We ran r2SCAN on Cs2CuNbTe4 (space group Fddd, no. 70) and found that its volume of the unit cell is 2607 Å³, its number of atoms in the cell is 64 and its volume per atom is 40.73 Å³. When SrSb3 (space group C2/m, no. 12) is calculated with r²SCAN+rVV10, the unit cell volume is 514.7 Å³, the number of atoms in the cell is 16 and the volume per atom is 32.17 Å³. We ran r2SCAN on FeAl2 (space group Fddd) and found that its cell volume (Z = 16) is 680.2 Å³. When BaMnSb2 (space group I4/mmm, no. 139) is calculated with r2SCAN, the cell volume V is 495.8 Å³ and the number of formula units Z is 4. When TaF3Cl (space group Pm-3m, no. 221) is calculated with r2SCAN (remark: doubtful), the conventional cell volume (Z = 1) is 66.35 Å³ and the volume per atom is 13.27 Å³. We ran HSE06 on AgAsSe2 (space group R-3m, no. 166) and found that its conventional cell volume (hexagonal axes) is 257.8 Å³, its number of formula units Z is 3 and its volume per atom is 21.48 Å³. When CaCr2F12 (space group R-3, no. 148) is calculated with r²SCAN+rVV10, the cell volume V (hexagonal axes) is 581.0 Å³, the number of formula units Z is 3 and the volume per atom is 12.91 Å³. We ran r2SCAN on HfTaRh6 (space group P4/mmm, no. 123) and found that its cell volume (Z = 1) is 117.6 Å³ and its volume per atom is 14.70 Å³.